[r2SCAN] ZrVZn in P-4m2: volume per atom = 16.8 Å³/atom
[HSE06 + SOC] Rb₃Sb₂Br₉ in P3̄m1, holes in the valence band: absolute Seebeck coefficient S(T = 900 K) at doping level N = 1e+18 cm⁻³ = 637 uV/K, absolute Seebeck coefficient S(T = 900 K) at doping level N = 1e+19 cm⁻³ = 439 uV/K, absolute Seebeck coefficient S(T = 900 K) at doping level N = 1e+20 cm⁻³ = 242 uV/K, absolute Seebeck coefficient S(T = 900 K) at doping level N = 1e+21 cm⁻³ = 56 uV/K
[r2SCAN] Ti₂MnCo in P4/mmm: ρλ product along the least favorable axis = 25.8 ×10⁻¹⁶ Ω m²
[r2SCAN] LaRh₂Bi₂ in P2₁/m: La 5d orbital occupancy per atom = 2.0, normalized first moment of the occupied La 5d projected density of states about E_F = -2.36 eV, La 4f orbital occupancy per atom = 0.2, normalized first moment of the occupied La 4f projected density of states about E_F = -1.60 eV, Rh 4d orbital occupancy per atom = 8.5, normalized first moment of the occupied Rh 4d projected density of states about E_F = -2.31 eV
[r2SCAN+rVV10 with HSE06 band edges] WMo₂Te₂Se₄ in P3m1, Te vacancy, 1a site (0, 0, 0.58), most favorable growth conditions for the defect (remark: further charges may be stable): formation energy in the +1 charge state with the Fermi level at the valence band maximum = 1.63 eV, formation energy in the 0 charge state with the Fermi level at the valence band maximum = 1.48 eV
[r2SCAN] BaPt₄Ga₄ in P4₂/nmc: spectral width of the hyperbolic regime = 0.00 eV, mean imaginary part of the interband dielectric function from 800 to 2500 nm = 50
[r2SCAN] Sr4BiO7 in P21: formation enthalpy = -2.34 eV atom⁻¹
[r2SCAN+rVV10 shifted to the HSE06 gap] K2CeSc2Se6 in C2/m: calculated excess of the optical onset over the energy gap = 0.41 eV, threshold energy for direct absorption of 10 per micrometer = 2.54 eV, direct optical absorption coefficient α at λ = 589 nm = 0.10 per μm, photovoltaic efficiency limit of a 0.5 μm film from direct optical transitions = 13.8 %
[r2SCAN] fluorite-type lead(IV) oxide: formation enthalpy = -0.88 eV atom⁻¹; vs expt.: PbO2 (plattnerite, P42/mnm): formation enthalpy = -277.4 kJ/mol (298.15 K)
[r2SCAN] VCuAl in P4/nmm: modulus of elasticity in shear = 80.8 GPa, elastic modulus = 206 GPa, Poisson's ratio ν = 0.27, D_calc = 5.92 g/cm^3, bulk modulus = 152 GPa, A^U = 0.92
[HSE06] barium tetratitanate in Pmmn, N replacing O, 4e Wyckoff site, (x, y, z) = (0.25, 0.6, 0.94): transition level ε(3+/2+) measured from the VBM = 1.51 eV, transition level ε(3+/2+) measured down from the CBM = 2.94 eV
[r2SCAN+U] Co₂GeO₅ in C2/c: D_calc = 6.21 g/cm^3, formation energy with respect to competing phases = 104 meV atom⁻¹
[r2SCAN] Mg₈AgSn₂ in C2/m: real permittivity ε′ at 633 nm = -14, imaginary permittivity ε″ at 633 nm = 33
[r2SCANh] K₂AgIn₃Se₆ in C2/c: lattice parameter along the a axis = 11.801 Å, unit-cell edge length b = 11.783 Å, unit cell dimension c = 21.347 Å, interaxial angle β = 98.19 degrees
[r2SCAN+rVV10 with HSE06 band edges] 1T-ZrS2 in P-3m1, Sc on Zr's site: transition level ε(0/-) measured from the VBM = 0.02 eV, transition level ε(0/-) measured down from the CBM = 1.65 eV
[r2SCAN+U] Na₂Co(SeO₄)₂·2H₂O in P1̄: net spin moment = 0.00 μ_B/atom